When Ba₂YGaS₅ in No. 36 is calculated with r2SCAN+rVV10 and r2SCAN, the mean energy of the longitudinal polar phonons is 31 meV. When post-perovskite CaPtO₃ is calculated with DFT (r2SCAN), the mean energy of the longitudinal polar phonons is 58 meV.